Simulation summary

With r2SCAN, we obtain for WRu3 (Pmm2) a bulk resistivity at room temperature of 16.8 μΩ cm.
With r2SCAN, we obtain for Ce2US6 (cerium uranium sulfide) (No. 71) an effective mass of electrons along the crystallographic c axis of 10 m_e, a m_e*[100] of 18 m_e and a m_e* along b of 22 m_e.
With a dielectric-dependent hybrid + spin-orbit coupling, we obtain for the junction between CaTi0.25Hf0.75O3 and BiIn0.5Sc0.5O3 on CaTi0.25Hf0.75O3(001) (remark: this method failed a lab check: barrier for electrons) a conduction band offset of BiIn0.5Sc0.5O3 with respect to CaTi0.25Hf0.75O3 of -0.209 eV.
With r2SCAN+U, we obtain for CsIn2CrF6 (cesium indium chromium fluoride) (No. 58) a μ_0M_s of 0.18 T.
Calculations on Fm-3m Pt(110) on C2/c BiVO4(11-1) with r2SCAN+rVV10 with HSE06 band edges (remark: this method failed a lab check: a barrier's change between two metals on one substrate) yield an n-type Schottky barrier height of 1.17 eV and a p-type Schottky barrier height of 1.97 eV.
With r2SCAN, we obtain for a neutral C vacancy (VC) in 3C-CSi (No. 216) (C-rich conditions) a change in net magnetic moment of 0.0 μB.
Calculations on a Zn antisite on the Mg site (ZnMg) in MgZnTe2 (magnesium zinc telluride) (No. 122) (Δμ at the growth limit of lowest defect ΔH_f) with r2SCAN+rVV10 with HSE06 band edges yield a formation energy at the VBM for charge state 0 of 0.03 eV, a formation energy at the VBM for charge state -1 of 3.46 eV and a formation energy at the VBM for charge state -2 of 6.20 eV.
With r2SCAN, we obtain for Ba2CuO8P2 (No. 12) a centroid of the Ba-projected phonon DOS of 104 1/cm, a centroid of the Cu-projected phonon DOS of 215 1/cm, a centroid of the P-projected phonon DOS of 633 1/cm and a centroid of the O-projected phonon DOS of 488 1/cm.
With r2SCAN, we obtain for O8P2RbTa (No. 147) a net magnetization of 0.00 μB per atom.
Calculations on YMgCrS4 (Imma) with r2SCAN shifted to the HSE06 gap yield a computed optical absorption onset relative to E_g of 0.24 eV, a direct optical absorption onset E_onset at 10 μm⁻¹ of 2.96 eV, a coefficient of direct absorption for 589 nm light of 0.00 per μm and an ideal solar cell efficiency η (thickness L = 0.5 μm, direct absorption) of 9.4 %.
With r2SCAN shifted to the HSE06 gap, we obtain for B2BrLaO4 (No. 2) a principal refractive index at 589 nm (axis inclined 35° to c) of 1.81, a principal refractive index at 589 nm (52° from a) of 1.83 and a principal refractive index at 589 nm (39° from a) of 1.84.
Calculations on MgLa2FeO6 (C2/m) (at 6 GPa) with PBEsol+U+SOC yield a net magnetization of 0.20 μB per atom.